Computed values

formula, symmetry, functional, result
ordered Ta0.5Nb0.5C, Pmm2, PBEsol, unit cell volume (4 atoms) 45.39 Å³
Cu2HgSnSe2Te2, Fmm2, PBEsol, unit cell volume 856.3 Å³; number of atoms in the cell 32
Al3B2As4Sb, Cm, r2SCAN, unit cell volume (20 atoms) 400.3 Å³
LuAlO3, Cm, r2SCAN, unit cell volume (20 atoms) 238.2 Å³
ordered Mg0.25Hg0.75Se0.75Te0.25, Amm2, BLYP, unit cell volume 532.7 Å³; number of atoms in the cell 16; volume per atom 33.29 Å³
Al6Se5S, Cm, PBE+D3(BJ), unit cell volume (24 atoms) 577.4 Å³
AgP10, P-1, r2SCAN+rVV10, unit cell volume 957.0 Å³; number of formula units Z 4
USiO4, I4_1/amd, SevenNet-l3i5 (machine-learned potential), unit cell volume (Z = 4) 310.3 Å³
FeNiF4, Cmmm, PBEsol, unit cell volume 138.5 Å³; number of formula units Z 2; volume per atom 11.54 Å³
KNa2Au3C6, C2/m, LDA, unit cell volume 440.8 Å³; number of formula units Z 2
Cu3W2O9, Pnma, r2SCAN+U, unit cell volume (56 atoms) 781.8 Å³
BiTe2S6, C2/m, vdW-DF-cx, unit cell volume (Z = 2) 434.0 Å³